## Sr2ZrTiO6 (Fm-3m)
PBE results
unit-cell volume (40 atoms): 534.1 Å³